Calculations on BaMg3Ag2 in P6/mmm with r²SCAN yield a reflectivity for light of wavelength 450 nm of 70 %, a reflectivity for light of wavelength 550 nm of 74 %, a reflectivity for light of wavelength 633 nm of 74 % and a reflectivity for light of wavelength 650 nm of 74 %.
With r²SCAN, we obtain for Pt2AuB2 in I4/mmm a reflectivity for light of wavelength 450 nm of 51 %, a reflectivity for light of wavelength 550 nm of 44 %, a reflectivity for light of wavelength 633 nm of 41 % and a reflectivity for light of wavelength 650 nm of 41 %.
Calculations on Sc3Mg2Ru in P4/mmm with r²SCAN yield a reflectivity for light of wavelength 450 nm of 50 %, a reflectivity for light of wavelength 550 nm of 49 %, a reflectivity for light of wavelength 633 nm of 55 % and a reflectivity for light of wavelength 650 nm of 56 %.
Calculations on ScZr4Ni5Sn5 in R3m with r²SCAN yield a reflectivity for light of wavelength 450 nm of 49 %, a reflectivity for light of wavelength 550 nm of 45 %, a reflectivity for light of wavelength 633 nm of 48 % and a reflectivity for light of wavelength 650 nm of 49 %.
Calculations on Y3Rh7Pd2 in R-3m with r²SCAN yield a reflectivity for light of wavelength 450 nm of 58 %, a reflectivity for light of wavelength 550 nm of 64 %, a reflectivity for light of wavelength 633 nm of 66 % and a reflectivity for light of wavelength 650 nm of 66 %.
With r²SCAN, we obtain for Ni9Ga2Sn in P4/mmm a reflectivity for light of wavelength 450 nm of 59 %, a reflectivity for light of wavelength 550 nm of 69 %, a reflectivity for light of wavelength 633 nm of 68 % and a reflectivity for light of wavelength 650 nm of 68 %.
With r²SCAN, we obtain for HfPd7Ge2 in I4/mmm a reflectivity for light of wavelength 450 nm of 58 %, a reflectivity for light of wavelength 550 nm of 59 %, a reflectivity for light of wavelength 633 nm of 56 % and a reflectivity for light of wavelength 650 nm of 55 %.
Calculations on NiGaS2 in R3m with r²SCAN yield a reflectivity for light of wavelength 450 nm of 25 %, a reflectivity for light of wavelength 550 nm of 25 %, a reflectivity for light of wavelength 633 nm of 26 % and a reflectivity for light of wavelength 650 nm of 26 %.
Calculations on Ca2ZnSn in Amm2 with r²SCAN yield a reflectivity for light of wavelength 450 nm of 41 %, a reflectivity for light of wavelength 550 nm of 38 %, a reflectivity for light of wavelength 633 nm of 48 % and a reflectivity for light of wavelength 650 nm of 51 %.
With r²SCAN, we obtain for NbGa2 in I41/amd a reflectivity for light of wavelength 450 nm of 41 %, a reflectivity for light of wavelength 550 nm of 51 %, a reflectivity for light of wavelength 633 nm of 55 % and a reflectivity for light of wavelength 650 nm of 57 %.
With r2SCAN+rVV10, we obtain for Hg3SeS2 in Cmc21 a reflectivity for light of wavelength 450 nm of 28 %, a reflectivity for light of wavelength 550 nm of 27 %, a reflectivity for light of wavelength 633 nm of 26 % and a reflectivity for light of wavelength 650 nm of 26 %.
Calculations on ZrIr6Ga5 in Cmmm with r²SCAN yield a reflectivity for light of wavelength 450 nm of 46 %, a reflectivity for light of wavelength 550 nm of 48 %, a reflectivity for light of wavelength 633 nm of 51 % and a reflectivity for light of wavelength 650 nm of 52 %.
Calculations on Ca3Pd2Ag in P4/mmm with r²SCAN yield a reflectivity for light of wavelength 450 nm of 56 %, a reflectivity for light of wavelength 550 nm of 67 %, a reflectivity for light of wavelength 633 nm of 78 % and a reflectivity for light of wavelength 650 nm of 79 %.
Calculations on Sr2Pd4Ga3Sn in P-4m2 with r²SCAN yield a reflectivity for light of wavelength 450 nm of 53 %, a reflectivity for light of wavelength 550 nm of 70 %, a reflectivity for light of wavelength 633 nm of 75 % and a reflectivity for light of wavelength 650 nm of 76 %.
With r²SCAN, we obtain for La2AgIn2 in C2/m a reflectivity for light of wavelength 450 nm of 45 %, a reflectivity for light of wavelength 550 nm of 53 %, a reflectivity for light of wavelength 633 nm of 53 % and a reflectivity for light of wavelength 650 nm of 53 %.
With r2SCAN+rVV10, we obtain for ScHf3Te8 in R-3m a reflectivity for light of wavelength 450 nm of 24 %, a reflectivity for light of wavelength 550 nm of 43 %, a reflectivity for light of wavelength 633 nm of 50 % and a reflectivity for light of wavelength 650 nm of 51 %.
Calculations on Y6Rh5Pt in Cmmm with r²SCAN yield a reflectivity for light of wavelength 450 nm of 32 %, a reflectivity for light of wavelength 550 nm of 45 %, a reflectivity for light of wavelength 633 nm of 57 % and a reflectivity for light of wavelength 650 nm of 60 %.
With r²SCAN, we obtain for CaB2C2 in P4/mbm a reflectivity for light of wavelength 450 nm of 24 %, a reflectivity for light of wavelength 550 nm of 27 %, a reflectivity for light of wavelength 633 nm of 29 % and a reflectivity for light of wavelength 650 nm of 30 %.
Calculations on Ta7In in Cmmm with r²SCAN yield a reflectivity for light of wavelength 450 nm of 51 %, a reflectivity for light of wavelength 550 nm of 55 %, a reflectivity for light of wavelength 633 nm of 58 % and a reflectivity for light of wavelength 650 nm of 59 %.
With r²SCAN, we obtain for Sr2RhCu6Zn in C2/m a reflectivity for light of wavelength 450 nm of 58 %, a reflectivity for light of wavelength 550 nm of 56 %, a reflectivity for light of wavelength 633 nm of 59 % and a reflectivity for light of wavelength 650 nm of 59 %.
With r²SCAN, we obtain for Ag4Au3Zn in C2/m a reflectivity for light of wavelength 450 nm of 66 %, a reflectivity for light of wavelength 550 nm of 84 %, a reflectivity for light of wavelength 633 nm of 87 % and a reflectivity for light of wavelength 650 nm of 88 %.
With r²SCAN, we obtain for Y2Mg3Ga4 in Cmce a reflectivity for light of wavelength 450 nm of 61 %, a reflectivity for light of wavelength 550 nm of 62 %, a reflectivity for light of wavelength 633 nm of 63 % and a reflectivity for light of wavelength 650 nm of 63 %.
Calculations on DyNi4B in P6/mmm with r²SCAN yield a reflectivity for light of wavelength 450 nm of 58 %, a reflectivity for light of wavelength 550 nm of 62 %, a reflectivity for light of wavelength 633 nm of 63 % and a reflectivity for light of wavelength 650 nm of 62 %.
With r²SCAN, we obtain for Sc2PtGa8 in P4/mmm a reflectivity for light of wavelength 450 nm of 62 %, a reflectivity for light of wavelength 550 nm of 63 %, a reflectivity for light of wavelength 633 nm of 62 % and a reflectivity for light of wavelength 650 nm of 62 %.